Mn2FeNi in Cm; r²SCAN; unit cell volume: 81.88 Å³; number of formula units Z: 2; volume per atom: 10.24 Å³
Au4 Ga1 Ge1 in P2/m; r²SCAN; unit cell volume (Z = 1): 108.3 Å³
Pd1 Sn2 Y1 in P4/nmm; r²SCAN; unit cell volume: 187.3 Å³; number of formula units Z: 2
BaCaZr2O6 in I-42m; MS2; unit cell volume: 278.2 Å³; number of atoms in the cell: 20